r2SCAN+rVV10 gives trigonal Co₂ScTaN₄ (space group P3̄m1) a volume of the unit cell of 86.96 Å³ and a number of atoms in the cell of 8.
PBE predicts that tetragonal ScTaO₄ (space group P4̄m2) has a unit cell volume (Z = 1) of 64.90 Å³.
PBE predicts that KZnAs (space group P63/mmc) has a unit cell volume (Z = 2) of 163.8 Å³ and a volume per atom of 27.30 Å³.
revTPSS gives rhombohedral Sc₂SiTe (space group R3m) a volume of the conventional unit cell (hexagonal axes, 12 atoms) of 275.0 Å³.
r2SCAN+U gives triclinic Lu₄CuFe₃O₁₂ (space group P1̄) a unit-cell volume (20 atoms) of 216.6 Å³.
LDA gives monoclinic In₂Te₃ (space group Cc) a unit cell volume (20 atoms) of 672.5 Å³.
revPBE gives rutile-type SiO₂ a cell volume of 49.61 Å³ and a number of atoms in the cell of 6.
MACE-MPA-0+D3(BJ) (machine-learned potential) gives rocksalt RbH (space group Fm3̄m) a volume of the conventional unit cell (8 atoms) of 207.0 Å³.
r2SCANh gives orthorhombic FeIrO₄ (space group Cmmm) a cell volume V (Z = 2) of 125.9 Å³.
r2SCAN predicts that trigonal Si₆GeC₅ (space group P31m) has a unit cell volume (Z = 1) of 141.1 Å³.
PBE predicts that orthorhombic LaInO3 (space group Pnma) has a cell volume of 289.2 Å³ and a number of atoms in the cell of 20.
r2SCAN+U predicts that La2CoAlO6 (space group R-3) has a unit cell volume (hexagonal axes, 30 atoms) of 327.9 Å³.
PET-OMat-S (machine-learned potential) predicts that orthorhombic BeZnS₂ (space group Pmn2₁) has a cell volume (Z = 2) of 137.2 Å³.
MACE-MPA-0 (machine-learned potential) predicts that trigonal NbTi₂SiC₄ (space group P3m1) has a cell volume V of 102.9 Å³, a number of formula units Z of 1 and a volume per atom of 12.86 Å³.
PBEsol+U gives orthorhombic AgBF₄ (space group Cmcm) a unit cell volume of 316.8 Å³ and a number of formula units Z of 4.
PET-OMAD-S (machine-learned potential) gives tetragonal Ta₄V₃W (space group P4/mmm) a unit cell volume (8 atoms) of 125.3 Å³ and a volume per atom of 15.66 Å³.